Ge–Sb–Se–S glass (24 at.% Ge, 19 at.% Sb, 44 at.% Se and 13 at.% S) by r²SCAN with HSE06's shift (remark: a learned potential made the glass; this method failed a lab check: Tauc gap, between like materials) → computed optical band gap (Tauc) 1.337 eV
W₂NiRh (Pmm2, no. 25) by r2SCAN → W 5d PDOS at EF (states/eV/W atom) 0.63, Ni 3d PDOS at EF (states/eV/Ni atom) 0.65, Rh 4d PDOS at EF (states/eV/Rh atom) 0.36
SnP₃O₉ (P312, no. 149) by r2SCAN → bulk modulus 31.5 GPa
LaZn3P3 (P63/mmc) by r2SCAN → normalized first moment of the occupied P 3p projected density of states about the VBM -2.84 eV
Pt₃RuNi₄ (Pmm2, no. 25) by HSE06 → net magnetization 0.65 Bohr magnetons per atom
Y₂PdGa₇ (P4̄m2, no. 115), neutral antisite Ga on the Y sublattice, 30-atom host supercell by TM → density of states within about 0.4 eV of the Fermi energy 0.309 states/eV per atom
Sr2ZnInO5 (Cmc21) by r2SCAN → elastic shear modulus 55.4 GPa, Young's modulus (Y) 144 GPa, negative ratio of transverse to axial strain 0.30, mass density 5.92 g cm⁻³, bulk modulus 115 GPa, A^U 0.17
Ca₃SbN (Pm3̄m, no. 221) by r2SCAN → ε_inf 8.64, ionic contribution to the dielectric constant 14.4, n 2.94, optical birefringence 0.000, normal-incidence reflectance below the band gap 0.242, electronic polarizability αe 19.5 Å³ per formula unit
stannite-type Cu₂ZnSiTe₄ by r2SCAN → mass density 5.71 g cm⁻³, decomposition energy ΔEd (compound minus competing phases) 9 meV atom⁻¹, cohesive energy (E_coh) 3.11 eV/atom; vs measured: density = 5.77 g/cm³ (stannite, 300 K, X-ray)
La12Fe6Ge (Im-3) by r2SCAN → elastic tensor component C11 45.7 GPa, elastic tensor component C12 30.5 GPa, elastic tensor component C44 14.3 GPa
Cu8In3Sn (P3m1) by r2SCAN → volume-normalized absorption cross section of a small nanosphere in water (400–700 nm) 12 μm²/μm³, volume-normalized absorption cross section of a small nanosphere in water (700–1350 nm) 2.2 μm²/μm³
Pu₂OCl₃ (C2/m, no. 12) by r²SCAN+U → net magnetization 0.00 Bohr magnetons per atom